## VTi8Si2 in No. 12
r²SCAN results
net magnetic moment: 0.00 μB per atom

## (001) TcRb2Br2I4 surface in No. 12, film 12.6 angstroms in thickness
r²SCAN results
density of states within about 0.2 eV of the Fermi level: 1.374 states/eV per atom

## In2PbTl2I6 in No. 12
r2SCAN+rVV10 results
energy above hull: 51 meV/atom
cohesive energy: 2.59 eV/atom
density: 5.70 g/cm³
formation energy with spin-orbit coupling: -0.548 eV/atom

## VTi2Si3 in No. 38, biaxially strained by +1% in the (010) plane, cell otherwise fixed
r²SCAN results
mean distance to the nearest neighbour: 2.603 Å
shortest distance from V to its first shell of neighbours: 2.607 Å
longest distance from V to its first shell of neighbours: 2.844 Å

## BiGeTe3 in No. 162
HSE06 results
calculated band gap: 0.75 eV

## Na2LiGaAs2 in Cmce, (130) surface, ending in Na over As, Na, LiGa, As, Na and As
r²SCAN results
outer atoms move out from slab middle (Na): -0.14 Å

## Sn4CoMg in No. 140
r²SCAN results
mean Bader charge (Mg): 1.56 e
mean Bader charge (Co): -0.45 e
mean Bader charge (Sn): -0.28 e

## barium hexafluoroarsenate (Ba(AsF6)2) in No. 1
r2SCAN+rVV10 results
mean phonon frequency (Ba): 95 cm-1
mean phonon frequency (As): 346 cm-1
mean phonon frequency (F): 351 cm-1

## Co7Y2 in No. 166
r²SCAN results
magnetisation: 0.92 T
measured: Co7Y2 (phase not stated): saturation moment per atom = 0.822 μB

## Cr5Al2CN2 in R-3m, no spin
r²SCAN results
volume: 10.4 Å³ per atom

## PdPtSi in No. 216
r²SCAN results
remark: without LO-TO splitting
highest zone-center phonon frequency: 325 cm⁻¹

## disilicon dinitride oxide (Si2N2O) in No. 36, P-for-Si substitution neighboring a F-for-O substitution
HSE06 results
remark: some electrons of F_O–P_Si(-4) may be the host's own; F_O–P_Si(-4) may not be converged; shallow levels aren't counted
lowest stable charge: -4 e

## NaNpPo2 in R-3m
r2SCAN+rVV10 results
electrons per atom (filled shells, Np 6d): 1.9
band centre from the valence band top (filled shells, Np 6d): -3.33 eV
electrons per atom (filled shells, Np 5f): 4.2
band centre from the valence band top (filled shells, Np 5f): -1.39 eV
electrons per atom (filled shells, Po 6p): 4.6
band centre from the valence band top (filled shells, Po 6p): -2.63 eV

## CuC2O4·3H2O in No. 54
r2SCAN+U+rVV10 results
energy above hull: 49 meV/atom
density: 2.24 g/cm³

## ZrNF in P21/c
r²SCAN results
lattice thermal conductivity in its best direction at 300 K by the Boltzmann equation in r2SCAN: 9.22 W/(m K)

## tetragonal barium dioxide, Be-for-O substitution, sublattice concentration 1/32
HSE06 results
remark: doubtful
calculated widest gap near the Fermi level: 1.965 eV